compound & space group & functional & result \\
\hline
Y2RuPt & P4/mmm & r2SCAN meta-GGA & product of resistivity and electron mean free path along the least favourable axis 29.8 ×10⁻¹⁶ Ω m² \\
Zr2Ni3 & Cmce & r2SCAN meta-GGA & product of resistivity and electron mean free path along the least favourable axis 16.6 ×10⁻¹⁶ Ω m² \\
orthorhombic Mg-In-Ga compound Mg₈In₂Ga₃ & No. 65 & r2SCAN meta-GGA & product of resistivity and electron mean free path along the least favourable axis 18.5 ×10⁻¹⁶ Ω m² \\
V2AlB6 & P6/mmm & r2SCAN meta-GGA & product of resistivity and electron mean free path along the least favourable axis 18.1 ×10⁻¹⁶ Ω m² \\
tetragonal Ba-Rh-Sn compound BaRhSn₃ & No. 107 & r2SCAN meta-GGA & product of resistivity and electron mean free path along the least favourable axis 27.1 ×10⁻¹⁶ Ω m² \\
tetragonal La-Pd-Bi compound La₂Pd₂Bi & No. 127 & r2SCAN+rVV10 & product of resistivity and electron mean free path along the least favourable axis 27.6 ×10⁻¹⁶ Ω m² \\
LaCuAl3 & I-4m2 & r2SCAN meta-GGA & product of resistivity and electron mean free path along the least favourable axis 23.4 ×10⁻¹⁶ Ω m² \\
AgZn2In2 & C2/c & r2SCAN meta-GGA & product of resistivity and electron mean free path along the least favourable axis 13.3 ×10⁻¹⁶ Ω m² \\
monoclinic La₄Sb₂AsS & No. 10 & r2SCAN+rVV10 & product of resistivity and electron mean free path along the least favourable axis 33.1 ×10⁻¹⁶ Ω m² \\
orthorhombic calcium palladium antimonide (CaPdSb) & No. 62 & r2SCAN meta-GGA & product of resistivity and electron mean free path along the least favourable axis 28.6 ×10⁻¹⁶ Ω m² \\
Ca2YGaO & P4/mmm & r2SCAN meta-GGA & product of resistivity and electron mean free path along the least favourable axis 590 ×10⁻¹⁶ Ω m² \\
monoclinic Ba₆Pt₂PI₃ & No. 12 & r2SCAN+rVV10 & product of resistivity and electron mean free path along the least favourable axis 91.0 ×10⁻¹⁶ Ω m²; spin polarization of the current 15 % \\
hexagonal yttrium vanadium germanide (YVGe₃) & No. 194 & r2SCAN meta-GGA & product of resistivity and electron mean free path along the least favourable axis 215 ×10⁻¹⁶ Ω m² \\
BaAuGa2Ge & I-4m2 & r2SCAN meta-GGA & product of resistivity and electron mean free path along the least favourable axis 38.3 ×10⁻¹⁶ Ω m² \\
Ca3In11 & Immm & r2SCAN meta-GGA & product of resistivity and electron mean free path along the least favourable axis 22.4 ×10⁻¹⁶ Ω m² \\
Ag3Zn3Ga2 & C2/m & r2SCAN meta-GGA & product of resistivity and electron mean free path along the least favourable axis 16.4 ×10⁻¹⁶ Ω m² \\
orthorhombic La-Co-Cu compound La₂CoCu₃ & No. 25 & r2SCAN meta-GGA & product of resistivity and electron mean free path along the least favourable axis 27.4 ×10⁻¹⁶ Ω m² \\
orthorhombic Ba-In compound BaIn & No. 51 & r2SCAN meta-GGA & product of resistivity and electron mean free path along the least favourable axis 81.6 ×10⁻¹⁶ Ω m² \\
monoclinic Mn-Pd-Au compound Mn₂Pd₂Au₃ & No. 12 & r2SCAN meta-GGA & product of resistivity and electron mean free path along the least favourable axis 24.7 ×10⁻¹⁶ Ω m² \\
monoclinic Fe-Ir compound Fe₃Ir₂ & No. 12 & r2SCAN meta-GGA & product of resistivity and electron mean free path along the least favourable axis 20.6 ×10⁻¹⁶ Ω m² \\
monoclinic palladium vanadium selenide (PdVSe₄) & No. 8 & r2SCAN+rVV10 & product of resistivity and electron mean free path along the least favourable axis 186 ×10⁻¹⁶ Ω m²; spin polarization of the current 45 % \\
Ni2Pt & C2/m & r2SCAN meta-GGA & product of resistivity and electron mean free path along the least favourable axis 10.5 ×10⁻¹⁶ Ω m²; spin polarization of the current 33 % \\
orthorhombic La-In-Ga compound La₅In₂Ga & No. 55 & r2SCAN meta-GGA & product of resistivity and electron mean free path along the least favourable axis 61.5 ×10⁻¹⁶ Ω m² \\
monoclinic Fe-Ni-Ir compound Fe₃Ni₆Ir & No. 11 & r2SCAN meta-GGA & product of resistivity and electron mean free path along the least favourable axis 19.2 ×10⁻¹⁶ Ω m²; spin polarization of the current 83 % \\